Computed values

DFT-PBEsol predicts that SrTeF6 (C2/m) has a unit cell volume of 358.3 Å³ and a number of formula units Z of 2.

DFT-PBEsol predicts that Mn3Fe2Co (Cmm2) has a unit cell volume (Z = 2) of 128.0 Å³ and a volume per atom of 10.67 Å³.

r2SCAN+rVV10 gives C14H10Cl4FeO2S7 (P-1) a volume of the conventional unit cell (Z = 2) of 1064 Å³.

rVV10 predicts that ScOCl (Pmmn) has a volume of the conventional unit cell (6 atoms) of 111.9 Å³.

DFT (r2SCAN) predicts that Ag4AsSe4Cl (P4/n) has a cell volume (20 atoms) of 491.6 Å³.

DFT-PBE gives bcc Sb a unit cell volume of 55.90 Å³ and a number of atoms in the cell of 2.

DFT (r2SCAN) predicts that LuSbO4 (Cmc2_1) has a cell volume V of 302.9 Å³, a number of formula units Z of 4 and a volume per atom of 12.62 Å³.

SCAN predicts that InScN2 (P4/mmm) has a unit-cell volume of 48.07 Å³, a number of formula units Z of 1 and a volume per atom of 12.02 Å³.

r2SCAN+U predicts that KBaCrF6 (P6_3mc) has a unit cell volume of 261.7 Å³ and a number of formula units Z of 2.

PET-OMAD-S (machine-learned potential) predicts that rock-salt SrSe (Fm-3m) has a conventional cell volume (Z = 4) of 238.0 Å³.

r2SCAN+U+rVV10 predicts that Y5W2O12 (C2/m) has a cell volume V of 499.3 Å³ and a number of atoms in the cell of 38.

optB86b-vdW gives MgBe2Se3 (Cc) a cell volume V (Z = 4) of 479.6 Å³.

DFT (r2SCAN) predicts that LuCoAl (Pnma) has a volume of the conventional unit cell of 199.6 Å³ and a number of formula units Z of 4.

r2SCAN+U predicts that LuMnMoO4 (Imma) has a unit-cell volume of 368.2 Å³ and a number of formula units Z of 4.

PBE+U gives Sr3NiTa2O9 (P-3m1) a cell volume V (Z = 1) of 197.2 Å³ and a volume per atom of 13.15 Å³.

r2SCAN+rVV10 gives MgCoGe (P4/nmm) a conventional cell volume of 90.13 Å³, a number of formula units Z of 2 and a volume per atom of 15.02 Å³.

DFT-PBE gives MoFe (P4/mmm) a cell volume V (6 atoms) of 81.77 Å³.

r2SCAN+rVV10 predicts that Zr2SSe2Te (Pm) has a volume of the unit cell (6 atoms) of 161.3 Å³ and a volume per atom of 26.88 Å³.

DFT-PBEsol predicts that Ta2NbB4 (Immm) has a volume of the unit cell of 143.2 Å³, a number of atoms in the cell of 14 and a volume per atom of 10.23 Å³.

r2SCAN+rVV10 gives NaCd2InTe4 (I-42m) a cell volume of 576.2 Å³ and a number of atoms in the cell of 16.

DFT-PBEsol predicts that Zr3InC (C2/m) has a volume of the conventional unit cell of 373.7 Å³ and a number of atoms in the cell of 20.

TPSS predicts that NaCl-type LaSb has a conventional cell volume of 278.8 Å³ and a number of atoms in the cell of 8.

PET-OMAD-S (machine-learned potential) gives Ti3W5 (Pmm2) a volume of the unit cell (8 atoms) of 126.9 Å³.

DFT (r2SCAN) gives YTi2TaO8 (I-4m2) a unit cell volume (Z = 2) of 297.4 Å³.

PET-OMAD-S (machine-learned potential) gives rock-salt MgS a unit cell volume of 138.8 Å³ and a number of formula units Z of 4.

rigid-ion Morse (force field) predicts that 2H-CuScO2 (P63/mmc) has a unit cell volume of 101.8 Å³ and a number of formula units Z of 2.

DFT (r2SCAN) gives Pd3PtSb4 (P2/m) a unit cell volume of 165.5 Å³ and a number of atoms in the cell of 8.

HSE12 predicts that YZn2Ga2 (Fmmm) has a unit cell volume of 365.0 Å³ and a number of formula units Z of 4.

r2SCAN+rVV10 gives Pb6Se5 (C2/m) a unit cell volume (22 atoms) of 657.1 Å³.

PBE+U predicts that Cu5CrF8 (R-3m) has a unit cell volume (hexagonal axes, Z = 3) of 589.7 Å³.

HSEsol predicts that Cs2HgAs2 (Pbcn) has a volume of the unit cell of 861.6 Å³, a number of atoms in the cell of 20 and a volume per atom of 43.08 Å³.

PET-OMAD-S (machine-learned potential) gives Ga5P2As2Sb (I-4m2) a unit cell volume of 453.3 Å³ and a number of formula units Z of 2.